Formula  Symmetry  System  Functional  Remark  Surface energy [J/m2]
Ho2FeAl3  R-3m  (02-21) surface  r2SCAN+rVV10  -  1.65
PtCaP(11-20) slab  #187  d_slab = 22.1 Å  HSE06  doubtful: it includes the strain energy of another functional's geometry  1.18
Ni2PtRu3(100) slab  #51  d_slab = 3.7 Å  SOGGA  doubtful: it includes the strain energy of another functional's geometry  2.86
βII-lithium manganese silicate(120) slab  -  top layer Li, then MnO, O and LiO  r2SCAN+U  -  0.78
NiMn3Ge3(012) slab  #62  -  r²SCAN  -  1.28
Al12Zn2CdNi3(001) slab  #140  ISPIN = 1  r²SCAN  -  0.91
Ni2GeP  Pbcm  (010) surface, no spin  r²SCAN  -  1.25
ZrTi3CrMn3Fe4  Pm  (012) surface  r²SCAN  -  2.36
Nb2ZrCN2(10-10) slab  #164  d_slab = 10.9 Å  r2SCAN+SOC  doubtful: it includes the strain energy of another functional's geometry  2.31
CuBiLa2S5(101) slab  #62  top layer LaS, then Bi  r²SCAN  -  0.58
AlYC(001) slab  #63  top layer AlYC, then AlYC  r2SCAN+rVV10  -  1.44
zincblende magnesium telluride(331) slab  -  -  r2SCAN+rVV10  may be polar  0.65
HfSe(102) slab  #109  -  r2SCAN+rVV10  -  1.78
Lu3As5O12  R3  (11-20) surface  r²SCAN  may be polar  0.80
GaMoO4F  P4/nmm  (100) surface, 16.9 Å film  SevenNet-l3i5+D3(BJ) (machine-learned potential)  -  0.50
In2VO5  Pnma  (101) surface  r²SCAN  -  0.84
aluminum antimonide(010) slab  #8  d_slab = 4.8 Å  HSE06  doubtful: it includes the strain energy of another functional's geometry  0.43
LiNi2Fe3O10B2(201) slab  #55  -  r2SCAN+U  -  0.94
Zn16Si16Sb31P  C2  (210) surface  r²SCAN  may be polar  0.65
CsLiCdTe2  I-4m2  (100) surface, 11.5 Å film  r2SCAN+SOC  doubtful: it includes the strain energy of another functional's geometry  0.40
Ni5Ti(010) slab  #65  d_slab = 10.5 Å  MS-PBEl  doubtful: it includes the strain energy of another functional's geometry  2.29
Cu2MnSnO4  P2/m  (31-1) surface  r²SCAN  -  0.63
AlAg3(30-31) slab  #194  -  r²SCAN  -  1.00
NiTcSc2(201) slab  #123  -  r²SCAN  -  1.82